Within MACE-MPA-0 (machine-learned potential), TaPd2 (Cmcm) (remark: doubtful) is found to have a cell volume of 193.7 Å³ and a number of formula units Z of 4. MoZrTiSi6 (P2) was studied in r2SCAN, where its unit-cell volume (9 atoms) equals 131.3 Å³ and its volume per atom equals 14.59 Å³.